Simulation summary

- amorphous As37Se63: r2SCAN with HSE06's shift (remark: a learned potential made the glass) refractive index at a wavelength of 1550 nm 2.799
- glassy Ge12Sb30Te58 (at.%): r2SCAN with HSE06's shift (remark: a learned potential made the glass) refractive index at a wavelength of 1550 nm 4.882
- amorphous Ge16Se75Te9: r2SCAN with HSE06's shift (remark: a learned potential made the glass) refractive index at a wavelength of 1550 nm 2.704
- amorphous Ge24Te76: r2SCAN with HSE06's shift (remark: a learned potential made the glass) refractive index at a wavelength of 1550 nm 4.216
- glassy Ge19Te74S7 (at.%): r2SCAN with HSE06's shift (remark: a learned potential made the glass) refractive index at a wavelength of 1550 nm 4.154
- amorphous Ge41As28Te31: r2SCAN with HSE06's shift (remark: a learned potential made the glass) refractive index at a wavelength of 1550 nm 4.686